* Ta2Ni4Al3Ga3 [I4/mmm]: BEEF-vdW volume 13.7 Å³ per atom
* AuAg [Pmmn]: DFT-LDA volume 16.5 Å³ per atom
* WNbS2Te2 [Cm]: rVV10 volume 23.3 Å³ per atom
* Hf2SnBi3 [P-4m2]: HSE03 volume 25.7 Å³ per atom
* Pb3GeO8 [P2]: r²SCAN volume 12.6 Å³ per atom
* Ta3Pd [Cmmm]: vdW-DF-cx volume 16.8 Å³ per atom
* Sr4V4O11 [C2/m]: HSE volume 12.3 Å³ per atom
* Ni8Pt2Zn [C2/m]: r²SCAN volume 11.7 Å³ per atom
* Y3GaO6 [Cmc21], at 10 GPa: GGA-PBEsol volume 12.3 Å³ per atom
* HfPdSb [Pnma]: r²SCAN volume 19.3 Å³ per atom
* CdAl5 [P-1]: GGA-PBEsol volume 17.2 Å³ per atom
* Sr2SeTe [P4/nmm]: r²SCAN volume 39.9 Å³ per atom